First-principles data

Q: What does r2SCAN+rVV10 give for a film of cubic BaS(100) on tetragonal RbN3(112), fit 3?
A: The W_sep is 0.389 J/m^2, the shortest interatomic distance across the interface is 2.83 Å and the potential step due to the interface dipole is 0.676 eV.

Task: estimate the r2SCAN+rVV10 result for P-6m2 TaN(11-20) on P63mc ZnO(11-20) (remark: this method failed a lab check: work of separation).
Answer: W_sep 2.71 J/m^2

Q: What does r2SCAN+rVV10 give for a film of antifluorite K2S(111) on tetragonal GeO2(101)?
A: The W_sep is 0.45 J/m^2 and the shortest interatomic distance across the interface is 2.74 Å.

Task: estimate the r2SCAN+rVV10 result for a film of hexagonal MnTe(11-20) on hexagonal CdSe(10-10).
Answer: W_sep 0.69 J/m^2, shortest interatomic distance across the interface 2.60 Å and potential step due to the interface dipole -0.01 eV

Task: estimate the r2SCAN+rVV10 result for P63/mmc Ru(10-10) on P63/mmc AuSn(10-10).
Answer: W_sep 3.16 J/m^2, shortest interatomic distance across the interface 2.71 Å and work function difference (film minus the substrate) 0.43 eV

Q: What does r2SCAN+rVV10 give for a film of cubic GaSb(110) on cubic MgS(100)?
A: The W_sep is 0.27 J/m^2, the shortest interatomic distance across the interface is 3.20 Å and the potential step due to the interface dipole is -0.11 eV.

Task: estimate the r2SCAN+rVV10 result for I4/mmm In(101) on Pmn21 TaIrTe4(001).
Answer: W_sep 0.469 J/m^2, shortest interatomic distance across the interface 3.13 Å and work function difference (film minus the substrate) -0.579 eV

Q: What does r2SCAN+rVV10 give for a film of pyrochlore Gd2Ti2O7(110) on cubic CdSe(110)?
A: The W_sep is 0.60 J/m^2, the shortest interatomic distance across the interface is 2.27 Å and the potential step due to the interface dipole is -1.62 eV.